Simulation summary

We ran r2SCAN+rVV10 on orthorhombic CdCr₂SeS₃ (space group Imm2, no. 44) and found that its volume of the unit cell is 557.8 Å³ and its number of atoms in the cell is 28. When monoclinic Rb₂Cd₂SeS₂ (space group C2/m, no. 12) is calculated with r2SCAN+rVV10, the volume of the conventional unit cell (14 atoms) is 421.8 Å³. We ran PBEsol on tetragonal lithium beryllium antimonide (LiBeSb) (space group P4/nmm, no. 129) and found that its unit-cell volume is 105.5 Å³ and its number of atoms in the cell is 6. We ran PBE on hexagonal tantalum rhenium boride (TaReB₄) (space group P6̄m2, no. 187) and found that its volume of the conventional unit cell is 113.1 Å³, its number of formula units Z is 2 and its volume per atom is 9.424 Å³. We ran LDA on tetragonal barium manganese antimonide (BaMnSb₂) (space group I4/mmm, no. 139) and found that its cell volume is 447.7 Å³, its number of atoms in the cell is 16 and its volume per atom is 27.98 Å³. When monoclinic In₃GaAsSb₃ (space group Cm, no. 8) is calculated with PET-OMat-S (machine-learned potential), the volume of the unit cell is 528.1 Å³ and the number of atoms in the cell is 16. When Ag3Tl2BiO6 (space group C2/m) is calculated with PBE0-1/3+SOC, the conventional cell volume (Z = 2) is 400.2 Å³. When spherocobaltite (CoCO₃) is calculated with PBE (remark: not the ground state), the unit-cell volume (hexagonal axes) is 286.1 Å³ and the number of atoms in the cell is 30.